Within r2SCAN, Li8RhO6 [R-3] is found to have an energy above the convex hull of 8 meV atom⁻¹, an E_coh per atom of 4.16 eV atom⁻¹ and a mass per unit volume of 3.41 g cm⁻³. Within r²SCAN+rVV10, Bi2CdSe4 [C2/m] is found to have an energy above the convex hull of 5 meV atom⁻¹, an E_coh per atom of 2.98 eV atom⁻¹, a mass per unit volume of 7.31 g cm⁻³ and a ΔHf (incl. SOC) of -0.440 eV atom⁻¹. Within r²SCAN+rVV10, Li4AuI5 [R3m] is found to have an energy above the convex hull of 49 meV atom⁻¹, an E_coh per atom of 2.81 eV atom⁻¹, a mass per unit volume of 4.42 g cm⁻³ and a ΔHf (incl. SOC) of -1.032 eV atom⁻¹. Within r²SCAN+rVV10, CuGaI3Cl [P1] is found to have an energy above the convex hull of 14 meV atom⁻¹, an E_coh per atom of 2.75 eV atom⁻¹, a mass per unit volume of 4.60 g cm⁻³ and a ΔHf (incl. SOC) of -0.603 eV atom⁻¹. Within r2SCAN, LaGdN2 [R-3m] is found to have an energy above the convex hull of 35 meV atom⁻¹, an E_coh per atom of 6.00 eV atom⁻¹ and a mass per unit volume of 7.92 g cm⁻³. Ce3GeO8 [I-42m] was studied in r2SCAN, where its energy above the convex hull equals 54 meV atom⁻¹, its E_coh per atom equals 6.40 eV atom⁻¹ and its mass per unit volume equals 6.58 g cm⁻³. Within r2SCAN, PdP3O9 [P-1] is found to have an energy above the convex hull of 0.0 meV atom⁻¹, an E_coh per atom of 4.95 eV atom⁻¹ and a mass per unit volume of 3.14 g cm⁻³. Within r²SCAN+rVV10, TlCuScBr6 [C2] is found to have an energy above the convex hull of 59 meV atom⁻¹, an E_coh per atom of 3.35 eV atom⁻¹, a mass per unit volume of 4.75 g cm⁻³ and a ΔHf (incl. SOC) of -1.149 eV atom⁻¹.